Simulation summary

According to r²SCAN, Hf<sub>2</sub>Cu (C2/m) has a formation energy relative to the convex hull of 72 meV atom⁻¹, a cohesive energy of the solid of 5.62 eV per atom, a DOS at the Fermi level of 0.81 per eV per atom, a band value of the electronic specific heat coefficient of 5.76 mJ/(mol K²), a mass per unit volume of 12.42 g/cm3 and an E<sub>form</sub> (SOC) of -0.086 eV per atom.

According to r²SCAN, Ti<sub>3</sub>RhGe<sub>2</sub> (Immm) has a formation energy relative to the convex hull of 36 meV atom⁻¹, a cohesive energy of the solid of 5.29 eV per atom, a DOS at the Fermi level of 0.78 per eV per atom, a band value of the electronic specific heat coefficient of 11.10 mJ/(mol K²) and a mass per unit volume of 6.91 g/cm3.

At the r²SCAN level, MgTiAu<sub>2</sub> (Fm-3m) shows a formation energy relative to the convex hull of 42 meV atom⁻¹, a cohesive energy of the solid of 3.81 eV per atom, a DOS at the Fermi level of 0.62 per eV per atom, a band value of the electronic specific heat coefficient of 5.88 mJ/(mol K²), a mass per unit volume of 11.3 g/cm3 and an E<sub>form</sub> (SOC) of -0.530 eV per atom.

At the r²SCAN level, SrTiPt<sub>2</sub>Al (I-4m2) shows a formation energy relative to the convex hull of 29 meV atom⁻¹, a cohesive energy of the solid of 5.24 eV per atom, a DOS at the Fermi level of 1.00 per eV per atom, a band value of the electronic specific heat coefficient of 11.80 mJ/(mol K²), a mass per unit volume of 9.07 g/cm3 and an E<sub>form</sub> (SOC) of -0.952 eV per atom.

At the r²SCAN level, Pd<sub>5</sub>Sn (Cmmm) shows a formation energy relative to the convex hull of 6 meV atom⁻¹, a cohesive energy of the solid of 4.31 eV per atom, a DOS at the Fermi level of 0.48 per eV per atom, a band value of the electronic specific heat coefficient of 6.72 mJ/(mol K²), a mass per unit volume of 11.53 g/cm3 and an E<sub>form</sub> (SOC) of -0.344 eV per atom.

At the r²SCAN level, Hf<sub>3</sub>Zr<sub>3</sub>MnTe<sub>2</sub> (P-62m) shows a formation energy relative to the convex hull of 5 meV atom⁻¹, a cohesive energy of the solid of 5.39 eV per atom, a DOS at the Fermi level of 0.52 per eV per atom, a band value of the electronic specific heat coefficient of 10.98 mJ/(mol K²), a mass per unit volume of 9.75 g/cm3 and an E<sub>form</sub> (SOC) of -0.509 eV per atom.

At the r²SCAN level, Mn<sub>3</sub>FeP<sub>4</sub> (Pm) shows a formation energy relative to the convex hull of 4 meV atom⁻¹, a cohesive energy of the solid of 4.01 eV per atom, a DOS at the Fermi level of 0.36 per eV per atom, a band value of the electronic specific heat coefficient of 6.80 mJ/(mol K²) and a mass per unit volume of 5.93 g/cm3.

At the r²SCAN level, CaRh2Al8 (Pbam) shows a formation energy relative to the convex hull of 4 meV atom⁻¹, a cohesive energy of the solid of 4.43 eV per atom, a DOS at the Fermi level of 0.14 per eV per atom, a band value of the electronic specific heat coefficient of 3.7 mJ/(mol K²) and a mass per unit volume of 4.06 g/cm3.

At the r²SCAN level, TiRh<sub>2</sub>Zn (P4/mmm) shows a formation energy relative to the convex hull of 41 meV atom⁻¹, a cohesive energy of the solid of 5.07 eV per atom, a DOS at the Fermi level of 0.25 per eV per atom, a band value of the electronic specific heat coefficient of 2.36 mJ/(mol K²) and a mass per unit volume of 9.50 g/cm3.

According to r²SCAN, Zr<sub>12</sub>AgIn<sub>3</sub> (P4/mmm) has a formation energy relative to the convex hull of 30 meV atom⁻¹, a cohesive energy of the solid of 5.11 eV per atom, a DOS at the Fermi level of 0.95 per eV per atom, a band value of the electronic specific heat coefficient of 36.0 mJ/(mol K²) and a mass per unit volume of 7.29 g/cm3.

According to r²SCAN+rVV10, Y<sub>2</sub>In<sub>3</sub>PaTe<sub>6</sub> (C2/m) has a formation energy relative to the convex hull of 79 meV atom⁻¹, a cohesive energy of the solid of 4.17 eV per atom, a DOS at the Fermi level of 0.26 per eV per atom, a band value of the electronic specific heat coefficient of 7.3 mJ/(mol K²), a mass per unit volume of 6.27 g/cm3 and an E<sub>form</sub> (SOC) of -0.945 eV per atom.

According to r²SCAN, KCd2F6 (P-31m) has a formation energy relative to the convex hull of 93 meV atom⁻¹, a cohesive energy of the solid of 3.17 eV per atom, a DOS at the Fermi level of 0.53 per eV per atom, a band value of the electronic specific heat coefficient of 11.25 mJ/(mol K²) and a mass per unit volume of 3.90 g/cm3.

According to r²SCAN, Hf<sub>2</sub>CuC (Cmcm) has a formation energy relative to the convex hull of 51 meV atom⁻¹, a cohesive energy of the solid of 6.66 eV per atom, a DOS at the Fermi level of 0.47 per eV per atom, a band value of the electronic specific heat coefficient of 4.44 mJ/(mol K²), a mass per unit volume of 12.03 g/cm3 and an E<sub>form</sub> (SOC) of -0.608 eV per atom.

At the r²SCAN level, ZnGa<sub>3</sub> (Cmmm) shows a formation energy relative to the convex hull of 129 meV atom⁻¹, a cohesive energy of the solid of 2.37 eV per atom, a DOS at the Fermi level of 0.31 per eV per atom, a band value of the electronic specific heat coefficient of 2.92 mJ/(mol K²) and a mass per unit volume of 6.76 g/cm3.

At the r²SCAN level, TaNiAs2 (P-3m1) shows a formation energy relative to the convex hull of 25 meV atom⁻¹, a cohesive energy of the solid of 5.04 eV per atom, a DOS at the Fermi level of 0.49 per eV per atom, a band value of the electronic specific heat coefficient of 4.68 mJ/(mol K²), a mass per unit volume of 10.23 g/cm3 and an E<sub>form</sub> (SOC) of -0.447 eV per atom.

According to r²SCAN, Ce<sub>2</sub>AuP<sub>3</sub> (Pnma) has a formation energy relative to the convex hull of 0.0 meV atom⁻¹, a cohesive energy of the solid of 4.82 eV per atom, a DOS at the Fermi level of 0.35 per eV per atom, a band value of the electronic specific heat coefficient of 4.92 mJ/(mol K²), a mass per unit volume of 7.21 g/cm3 and an E<sub>form</sub> (SOC) of -1.238 eV per atom.